Simulation summary

VMg3O4 (space group P2/c)
functional: r2SCAN+U
Λ_50 (r2SCAN+U phonon BTE, 300 K): 43.8 nm
relative weight of four-phonon processes in the scattering of heat-conducting phonons at 300 K (r2SCAN+U Boltzmann transport): 6.0 %

LiNbO3-type manganese titanate
functional: r2SCAN+U
Λ_50 (r2SCAN+U phonon BTE, 300 K): 39.6 nm
relative weight of four-phonon processes in the scattering of heat-conducting phonons at 300 K (r2SCAN+U Boltzmann transport): 5.5 %
proportion of r2SCAN+U κ_lat remaining with grain-boundary scattering in 50 nm grains at 300 K: 57.3 %